DFT results

| formula | symmetry | case | method | remark | result |
|---|---|---|---|---|---|
| MnRhPtCu | Pmmm | - | r2SCAN meta-GGA | - | Cu 3d electron count per atom (filled states) 9.7; band center ε_3d − E_F of occupied Cu states -2.54 eV |
| BaS | P6_3/mmc | strained +4.5% in shear between [0001] and [11-20] | PET-OMat-S (machine-learned potential) | - | E_strained − E_unstrained 4.543 meV per atom; σ_shear 0.984 GPa |
| SrCaCu2O4 | Amm2 | - | r2SCAN meta-GGA | - | bulk modulus B_0 107 GPa |
| C14H10FNOS | P-1 | - | r2SCAN+rVV10 | - | electron effective mass at 14° from [1−10] 26 m0; m_e* at 20° from the (010) plane normal 27 m0 |
| CsNaPdH2 | I4mm | -1.5% biaxial strain in the (001) plane | r2SCAN+D3(BJ)-ATM | doubtful | mean high-frequency relative permittivity 7.106; n_∞ (orientational average) 2.666 |
| In2AlP3 | I-4m2 | - | r2SCAN meta-GGA | - | percent expansion of the a axis for 1% volume expansion 0.33; Δc/c (%) per 1% ΔV/V 0.34 |
| BiCmI6 | C2 | - | r2SCAN+rVV10 | - | mean Bi Bader volume 24.2 Å3; mean Bader volume per curium atom 21.4 Å3; mean I Bader volume 50.0 Å3 |
| Rb3Bi2SbTe6 | C2/m | - | r2SCAN+rVV10 shifted to the HSE06 gap | - | zero-frequency electronic refractive index 3.36; ε_inf 11.3; refractive index at 589 nm 4.75; birefringence Δn at long wavelengths 0.456; birefringence (λ = 589 nm) 1.529; direct optical absorption onset E_onset at 1 μm⁻¹ 1.82 eV |
| CaGa2GeO6 | C2/c | - | r2SCAN meta-GGA | - | band gap pressure coefficient 48.7 meV/GPa; computed ∂E_g/∂(ln V) -5.04 eV; computed direct-gap volume deformation potential a_V -5.00 eV; bulk modulus (K) 103 GPa |
| CaAgSb | Pnma | - | r2SCAN shifted to the HSE06 gap | - | computed onset–gap separation (E_onset − E_gap) 0.78 eV; direct optical absorption onset E_onset at 10 μm⁻¹ 1.76 eV; optical absorption coefficient for vertical transitions at a wavelength of 589 nm 23 per μm; ideal solar cell efficiency for a 0.5 μm thick absorber with direct absorption only 6.3 % |
| CaNiAs | P63/mmc | - | r2SCAN + spin-orbit coupling | - | μ₀M_spin 0.08 T |
| Pb2InNpBr8 | P2/m | - | r2SCAN+U | - | V_zz at the Pb nucleus -8.65 ×10²¹ V/m²; asymmetry parameter of the electric field gradient at Pb 0.41; V_zz at the In nucleus 1.56 ×10²¹ V/m²; asymmetry parameter of the electric field gradient at In 0.58; In quadrupolar coupling constant C_Q (absolute value) 29.1 MHz; highest NQR transition frequency for In 4.72 MHz |
| K3TeO3F3 | R3 | - | r2SCAN meta-GGA | - | formation energy per atom -2.15 eV atom⁻¹ |
| Na2TiF5 | P21/c | - | r2SCAN+U | - | formation energy per atom -3.37 eV atom⁻¹ |
| NaBaAgSiO4 | P212121 | - | r2SCAN meta-GGA | - | D_calc 4.72 g/cc; formation energy with respect to competing phases 84 meV per atom; cohesive energy 5.07 eV atom⁻¹ |
| MnAlIrO6 | P-31c | - | r2SCAN+U | may be too low, without LO-TO splitting | upper limit of the phonon spectrum 672 cm⁻¹ |